{"formula": "PaTlOS₂", "sg": "P4/nmm, No. 129", "xc": "HSE06", "calculated smallest valence-to-conduction band separation at the same k-point [eV]": 0.24}